First-principles data

DyAsTe [Pnma, orthorhombic] | r2SCAN shifted to the HSE06 gap | refractive index at long wavelengths: 4.15 | electronic permittivity: 17.2 | refractive index at 589 nm: 4.40 | birefringence at long wavelengths: 0.584 | birefringence at 589 nm: 1.135 | onset of direct absorption at 1 per μm: 0.60 eV
Na4Y3TiS8 [R-3m, rhombohedral] | r2SCAN shifted to the HSE06 gap | refractive index at long wavelengths: 2.16 | electronic permittivity: 4.65 | refractive index at 589 nm: 2.25 | birefringence at long wavelengths: 0.123 | birefringence at 589 nm: 0.142 | onset of direct absorption at 1 per μm: 2.38 eV
C24H22Cl6N6O4Zn [C2, monoclinic] | r2SCAN+rVV10 shifted to the HSE06 gap | refractive index at long wavelengths: 1.72 | electronic permittivity: 2.95 | refractive index at 589 nm: 1.75 | birefringence at long wavelengths: 0.183 | birefringence at 589 nm: 0.201 | Abbe number: 31
C30H30N2O16Tm2 [P-1, triclinic] | r2SCAN+rVV10 shifted to the HSE06 gap | refractive index at long wavelengths: 1.72 | electronic permittivity: 2.96 | refractive index at 589 nm: 1.76 | birefringence at long wavelengths: 0.057 | birefringence at 589 nm: 0.065 | Abbe number: 24
YHSe [P-6m2, hexagonal] | r2SCAN shifted to the HSE06 gap | refractive index at long wavelengths: 2.72 | electronic permittivity: 7.39 | refractive index at 589 nm: 2.92 | birefringence at long wavelengths: 0.032 | birefringence at 589 nm: 0.008 | onset of direct absorption at 1 per μm: 2.75 eV
Tl2ZnGeS4 [I-42m, tetragonal] | r2SCAN+rVV10 shifted to the HSE06 gap | refractive index at long wavelengths: 2.73 | electronic permittivity: 7.43 | refractive index at 589 nm: 3.02 | birefringence at long wavelengths: 0.229 | birefringence at 589 nm: 0.282 | onset of direct absorption at 1 per μm: 2.45 eV
RbOH·H2O [P2_1/c, monoclinic] | r2SCAN shifted to the HSE06 gap | refractive index at long wavelengths: 1.51 | electronic permittivity: 2.29 | refractive index at 589 nm: 1.52 | birefringence at long wavelengths: 0.030 | birefringence at 589 nm: 0.032 | Abbe number: 70
NbON [C2/m, monoclinic] | r2SCAN shifted to the HSE06 gap | refractive index at long wavelengths: 2.72 | electronic permittivity: 7.39 | refractive index at 589 nm: 2.94 | birefringence at long wavelengths: 0.508 | birefringence at 589 nm: 0.690 | Abbe number: 8.9
C11H15NO2 [P21] | r2SCAN+rVV10 shifted to the HSE06 gap | refractive index at long wavelengths: 1.72 | electronic permittivity: 2.95 | refractive index at 589 nm: 1.75 | birefringence at long wavelengths: 0.169 | birefringence at 589 nm: 0.198 | Abbe number: 25
CsCoSbCl6 [P312] | r2SCAN+U+rVV10 shifted to the HSE06 gap | refractive index at long wavelengths: 1.83 | electronic permittivity: 3.34 | refractive index at 589 nm: 1.88 | birefringence at long wavelengths: 0.046 | birefringence at 589 nm: 0.056 | Abbe number: 19
C8H16CuIN4S2 [C2/c] | r2SCAN+rVV10 shifted to the HSE06 gap | refractive index at long wavelengths: 1.80 | electronic permittivity: 3.24 | refractive index at 589 nm: 1.84 | birefringence at long wavelengths: 0.246 | birefringence at 589 nm: 0.278 | Abbe number: 27
Rb2ZrO3 [Cmcm] | r2SCAN shifted to the HSE06 gap | refractive index at long wavelengths: 1.76 | electronic permittivity: 3.10 | refractive index at 589 nm: 1.79 | birefringence at long wavelengths: 0.057 | birefringence at 589 nm: 0.060 | Abbe number: 41
K2ScF5 [C2/m, monoclinic] | r2SCAN shifted to the HSE06 gap | refractive index at long wavelengths: 1.44 | electronic permittivity: 2.06 | refractive index at 589 nm: 1.44 | birefringence at long wavelengths: 0.016 | birefringence at 589 nm: 0.017 | Abbe number: 94
SrS3O10 [P2_1/c, monoclinic] | r2SCAN shifted to the HSE06 gap | refractive index at long wavelengths: 1.55 | electronic permittivity: 2.40 | refractive index at 589 nm: 1.56 | birefringence at long wavelengths: 0.006 | birefringence at 589 nm: 0.007 | Abbe number: 74
AgPt2S3 [P-3m1] | r2SCAN shifted to the HSE06 gap | refractive index at long wavelengths: 3.95 | electronic permittivity: 15.6 | refractive index at 589 nm: 3.39 | birefringence at long wavelengths: 0.917 | birefringence at 589 nm: 0.330 | onset of direct absorption at 1 per μm: 1.33 eV
MgNb4VO12 [P1, triclinic] | r2SCAN+U shifted to the HSE06 gap | refractive index at long wavelengths: 2.47 | electronic permittivity: 6.11 | refractive index at 589 nm: 2.13 | birefringence at long wavelengths: 0.062 | birefringence at 589 nm: 0.231 | onset of direct absorption at 1 per μm: 1.13 eV